| Compound | Symmetry | Case | Functional | Result |
|---|---|---|---|---|
| magnesium copper arsenide (MgCuAs) | P4/nmm | antisite Cu on the Mg sublattice, growth conditions giving the lowest defect formation energy | r2SCAN with HSE06 band edges | formation energy with Fermi level at valence band top (charge 0) 0.33 eV; formation energy with Fermi level at valence band top (charge -1) 0.34 eV |
| potassium mercury zinc hydride (K$_2$HgZn$_2$H$_6$) | P-1 | - | r2SCAN shifted to the HSE06 gap | refractive index at long wavelengths 1.83; electronic permittivity 3.36; refractive index at 589 nm 1.91; birefringence at long wavelengths 0.122; birefringence at 589 nm 0.160; Abbe number 15 |